Calculated properties

## Y3IrAg2 in Cmmm
r²SCAN results
unit cell volume: 538.3 Å³
number of formula units Z: 4

## α-cesium chloride in Pm-3m
r2SCAN+rVV10 results
unit cell volume (Z = 1): 68.16 Å³

## ErNiIn in P-62m
r²SCAN results
unit cell volume: 174.5 Å³
number of atoms in the cell: 9

## Cd2Au2O7 in Fd-3m
HSE results
unit cell volume (88 atoms): 1060 Å³
volume per atom: 12.04 Å³

## PbNbO3 in Pm-3m
GGA-PBEsol results
unit cell volume: 65.89 Å³
number of formula units Z: 1

## Y4CoSe3 in P2/c
r²SCAN results
unit cell volume (Z = 2): 387.4 Å³
volume per atom: 24.21 Å³

## ordered In0.25Ga0.25Al0.5P in R3m
PET-OMAD-S (machine-learned potential) results
unit cell volume (hexagonal axes, 24 atoms): 517.1 Å³

## Sr7Bi16HgO48 in P-31m
GGA-PBEsol results
unit cell volume: 1135 Å³
number of formula units Z: 1
volume per atom: 15.77 Å³

## HfNi2P2 in P-3m1
vdW-DF-C09 results
unit cell volume (Z = 1): 70.23 Å³

## Pb2MgS2Se in P3m1
GGA-PBE results
unit cell volume: 149.7 Å³
number of atoms in the cell: 6

## CsSr2O6I in R3
r²SCAN results
unit cell volume (hexagonal axes): 540.6 Å³
number of formula units Z: 3

## VOCl2 in C2/m
rev-vdW-DF2 results
remark: doubtful: it relaxed to a cell whose proportions differ from the given one's by over 8%
unit cell volume: 145.7 Å³
number of atoms in the cell: 8

## SbP3 in R3
LDA results
unit cell volume (hexagonal axes, 12 atoms): 251.7 Å³

## C15 CaPd2 in Fd-3m
GGA-PBEsol results
unit cell volume: 440.1 Å³
number of atoms in the cell: 24
volume per atom: 18.34 Å³

## Sn2Pb6Se6TeS in Imm2
PET-OMat-S (machine-learned potential) results
unit cell volume: 959.6 Å³
number of formula units Z: 2
volume per atom: 29.99 Å³

## AcRhTe in P2_13
r2SCAN+rVV10 results
unit cell volume: 331.4 Å³
number of atoms in the cell: 12

## ordered HfGe0.5Si1.5 in C2
PET-OMat-S (machine-learned potential) results
unit cell volume: 200.1 Å³
number of atoms in the cell: 12

## Zn3CdS2Se2 in Cm
HSE results
unit cell volume: 366.4 Å³
number of formula units Z: 2
volume per atom: 22.90 Å³

## Bi2IrSe5 in C2/m
r2SCAN+rVV10 results
unit cell volume (Z = 4): 816.6 Å³
volume per atom: 25.52 Å³

## L12 TaCo3
GGA-PBE results
unit cell volume (Z = 1): 47.86 Å³

## YScRu3Ni in R3m
GGA-PBEsol results
unit cell volume (hexagonal axes): 286.4 Å³
number of formula units Z: 3

## Ti2ZrMoC4 in C2/m
GGA-PBEsol results
unit cell volume: 169.5 Å³
number of formula units Z: 2

## MgLaCuP2 in Cm
PET-OMAD-S (machine-learned potential) results
unit cell volume (Z = 2): 199.2 Å³

## Cd2Ge in Fm-3m
WC results
unit cell volume (Z = 4): 272.6 Å³